Q: What does PBEsol+DMFT give for PdAu2In (space group P4/mmm)?
A: The electronic heat capacity coefficient γ is 3.884 mJ/(mol K²).

Q: What does PBEsol+DMFT give for Y4Co3Zn (space group Pmm2) (+1% biaxial strain in the (010) plane, other dimensions held)?
A: The electronic heat capacity coefficient γ is 39.088 mJ/(mol K²).